Simulation summary

Crystal & Space group & Method & Optical anisotropy Δn & Refraction index \\
\hline
Ga4SnS8 & R3m & HSEsol, of the electrons alone, at long wavelengths & 0.039 & 2.619 \\
MgZrO3 (magnesium zirconate) & #161 & r2SCAN, of the electrons alone, at long wavelengths & 0.038 & 2.004 \\
thortveitite-type cadmium pyroarsenate & #12 & HSE06, of the electrons alone, at long wavelengths & 0.037 & 1.788 \\